When silver copper sulfide [Cmcm, #63] (-1% biaxial strain in the (001) plane) is calculated with r2SCAN, the elastic strain energy is 1.902 meV atom⁻¹ and the mean in-plane normal stress in the tension-positive convention is -1.606 GPa.
When CdMgS₂ [P4̄m2, #115] (-3.6% biaxial strain in the (001) plane) is calculated with PBEsol, the elastic strain energy is 10.23 meV atom⁻¹ and the mean in-plane normal stress in the tension-positive convention is -1.972 GPa.
When Cd₂GeSiN₄ [I4̄2m, #121] (+3% biaxial strain in the (001) plane, other dimensions held) is calculated with PBEsol, the elastic strain energy is 23.35 meV atom⁻¹ and the mean in-plane normal stress in the tension-positive convention is 10.01 GPa.
When Co₆Rh [C2/m, #12] (+1.5% biaxial strain in the (001) plane) is calculated with r2SCAN (remark: doubtful), the elastic strain energy is 5.964 meV atom⁻¹.